Computed values

Crystal & Symmetry & System & Theory & Remark & Result \\
\hline
Ba6SrMg5 intermetallic & No. 71 & - & r2SCAN & - & plasma frequency 1.91 eV; rms Fermi velocity 2.57 ×10⁵ m/s; resistivity times mean free path 37.5 ×10⁻¹⁶ Ω m²; lowest plasma frequency 1.57 eV; highest plasma frequency 2.30 eV; resistivity times mean free path along best axis 26.6 ×10⁻¹⁶ Ω m² \\
Nb2WAu intermetallic & No. 65 & - & r2SCAN & - & states at the Fermi level per eV per atom of its element (Nb 4d) 0.69; states at the Fermi level per eV per atom of its element (W 5d) 0.43; states at the Fermi level per eV per atom of its element (Au 5d) 0.13 \\
KV3O8 (potassium trivanadate) & No. 11 & - & r2SCAN & - & shear modulus 14 GPa; Young's modulus 35 GPa \\
a-Si0.92Ca0.08O0.33N1.06 & - & - & r2SCAN+rVV10 & a learned potential made the glass & Cahill-Pohl minimum thermal conductivity at 300 K 1.5 W/(m K); Cahill-Pohl minimum thermal conductivity at high temperature 2.1 W/(m K); longitudinal speed of sound 8.91 km/s; transverse speed of sound 5.17 km/s \\
calcium manganese antimonide (Ca2MnSb2) & No. 36 & - & r2SCAN+rVV10 & - & elastic constant (C11) 91.9 GPa; elastic constant (C12) 37.2 GPa; elastic constant (C13) 30.7 GPa; elastic constant (C22) 71.5 GPa; elastic constant (C23) 26.3 GPa; elastic constant (C33) 38.6 GPa \\
Y2O2Se & I4/mmm & - & r2SCAN & - & energy above hull 45 meV/atom; cohesive energy 6.67 eV/atom; density 5.44 g/cm³ \\
Hf2N2Se & P63/mmc & electrons & r2SCAN + SOC & The undoped crystal's own electrons and holes change the coefficient by 10 μV/K or more up to 10¹⁸ per cm³ at 900 K, and the second set's often at heavier doping and lower temperature too. Those values hang on the gap, and on giving electrons and holes the same relaxation time. r2SCAN usually makes a gap too narrow & Seebeck coefficient at 600 K (doping 1e+18 per cm³) -544 μV/K; Seebeck coefficient at 600 K (doping 1e+19 per cm³) -348 μV/K; Seebeck coefficient at 600 K (doping 1e+20 per cm³) -163 μV/K; Seebeck coefficient at 600 K (doping 1e+21 per cm³) -47 μV/K \\
Ag1 Cu2 Sb1 Se4 & No. 121 & - & r2SCAN & - & mean on site force constant (Ag) 47 N/m; mean on site force constant (Cu) 60 N/m; mean on site force constant (Sb) 172 N/m; mean on site force constant (Se) 109 N/m \\
Hg1 Pb1 Se1 Te1 & No. 99 & - & PET-OMat-S (machine-learned potential) & - & volume 30.6 Å³ per atom \\
calcium lanthanum gallium oxide (CaLaGa3O7) & No. 35 & - & r2SCAN & signs depend on the cell's orientation & second-harmonic coefficient (d31) 0.25 pm/V; second-harmonic coefficient (d33) 0.19 pm/V; second-harmonic coefficient (d32) -0.13 pm/V \\
Pu1 Sb2 Te6 Tl3 & No. 12 & - & r2SCAN+rVV10 & - & mean Bader charge (Tl) 0.45 e; mean Bader charge (Pu) 1.57 e; mean Bader charge (Sb) 0.68 e; mean Bader charge (Te) -0.71 e \\
CuAuAl intermetallic & No. 107 & - & r2SCAN & - & resistivity times mean free path along worst axis 13.0 ×10⁻¹⁶ Ω m² \\
GdYIn2Al4 & P4/mmm & 2 + 2 superlattice & HSE06 & - & volume 21.1 Å³ per atom \\
strontium yttrium sulfide (SrY2S4) & No. 62 & hole transport & HSE06 + SOC & - & highest power factor over relaxation time (300 K) 4.9 ×10¹⁰ W/(m K² s); highest power factor over relaxation time (600 K) 13 ×10¹⁰ W/(m K² s); highest power factor over relaxation time (900 K) 21 ×10¹⁰ W/(m K² s) \\
germanium/Al0.3125Ga0.6875As0.625P0.375 heterostructure on Ge(110) & - & - & HSE06 + SOC & this method failed a lab check: barrier for electrons & electron barrier from the first layer into the second 0.324 eV \\
lithium yttrium sulfide (LiY4S5) & No. 87 & - & r2SCAN & - & plasma frequency 4.56 eV; rms Fermi velocity 7.70 ×10⁵ m/s; resistivity times mean free path 18.7 ×10⁻¹⁶ Ω m²; lowest plasma frequency 3.89 eV; highest plasma frequency 5.66 eV; resistivity times mean free path along best axis 12.3 ×10⁻¹⁶ Ω m² \\
Pm-3m HfRu(110) on Fd-3m Ge(110) & - & - & r2SCAN+rVV10 & - & shortest distance across 2.51 Å; interface dipole -0.191 eV \\
yttrium iron scandium oxide (YFeSc2O6) & No. 73 & - & r2SCAN+U & - & volume 12.3 Å³ per atom \\
Co2Cu5Ni5 intermetallic & No. 12 & - & r2SCAN+rVV10 & doubtful: it includes the strain energy of another functional's geometry & formation energy 0.08 eV per atom \\
TlSe-type InGaTe2 & I4/mcm & - & r2SCAN+rVV10 & - & bulk modulus 25 GPa \\
Be1 Hg1 Mg2 Te6 Zn2 & No. 5 & - & r2SCAN & - & shortest distance from Te to its first shell of neighbours 2.476 Å; longest distance from Te to its first shell of neighbours 2.842 Å \\
Sr3P2 (strontium phosphide) & No. 122 & - & r2SCAN+rVV10 & - & mean Bader basin volume (Sr) 21.5 Å³; mean Bader basin volume (P) 42.8 Å³ \\
rubidium thallium neptunium sulfide (Rb2Tl3NpS6) & No. 12 & - & HSE06 & - & calculated least direct gap 1.78 eV; calculated band gap with spin-orbit coupling 1.33 eV; calculated least direct gap with spin-orbit coupling 1.41 eV \\
Ge1 In2 Li2 Se6 & No. 9 & - & r2SCAN+rVV10 & - & shear modulus 16 GPa; Young's modulus 40 GPa \\
cubic barium fluoride & No. 225 & S substituting for F & r2SCAN with HSE06 band edges & further charges may be stable & unpaired electrons (charge +3) 0.00; unpaired electrons (charge +2) 1; unpaired electrons (charge +1) 0.00; unpaired electrons (charge 0) 1; unpaired electrons (charge -1) 0.00 \\
rubidium neptunium plutonium telluride (Rb3Np2PuTe6) & No. 162 & 237Np Mössbauer parameters & r2SCAN+rVV10 & - & isomer shift against NpAl2 (Np) 24 mm/s \\
V2ReSi & Ama2 & - & r2SCAN & - & unscreened plasma energy of free electrons 4.19 eV; lowest plasmon 22.38 eV; sunlight absorbed by an opaque piece 39 %; daylight through a 10 nm film 13 %; width of hyperbolic range 0.00 eV; mean interband ε2 from 800 to 2500 nm 40 \\
HfFe4Ag intermetallic & No. 216 & - & r2SCAN & - & absorption of a small sphere in water (400 to 700 nm) 17 μm²/μm³; absorption of a small sphere in water (700 to 1350 nm) 4.0 μm²/μm³ \\
magnesium molybdenum oxide (MgMo2O4) & No. 227 & u: 4.0, double counting: following, bands: r2scan, kelvin: 600 & r2SCAN+DMFT at 600 K with U = 4 eV & - & magnetic ions' share of the states at the poorer edge of the gap by DMFT, taken as 0 if there is no gap or a wide band sets it 0.00 % \\
diamond-cubic Ge & Fd-3m & interstitial O next to interstitial O & HSE06 & - & binding energy (positive if they attract) (Fermi level at the valence band's top) 0.53 eV; binding energy (positive if they attract) (Fermi level at mid-gap) 0.53 eV; binding energy (positive if they attract) (Fermi level at the conduction band's bottom) 0.53 eV; binding energy (positive if they attract) (between neutral defects) 0.53 eV \\
Fe6Rh5Pt intermetallic & No. 10 & - & r2SCAN & - & electrons per atom (filled shells, Fe 3d) 6.4; band centre from the Fermi level (filled shells, Fe 3d) -3.89 eV; electrons per atom (filled shells, Rh 4d) 8.4; band centre from the Fermi level (filled shells, Rh 4d) -3.19 eV; electrons per atom (filled shells, Pt 5d) 9.0; band centre from the Fermi level (filled shells, Pt 5d) -4.21 eV \\
TiCu4Al3 intermetallic & No. 123 & - & PET-OMat-S (machine-learned potential) & - & lowest optical phonon at the zone centre (negative if imaginary) 93.10 cm⁻¹ \\